Computed values

## CaPd₃Bi (Imma)
r2SCAN meta-GGA results
hyperbolic window width: 0.00 eV
average imaginary part of the interband relative permittivity (800–2500 nm): 32

## BaNiSi (Cmce)
r2SCAN meta-GGA results
hyperbolic window width: 0.00 eV
average imaginary part of the interband relative permittivity (800–2500 nm): 18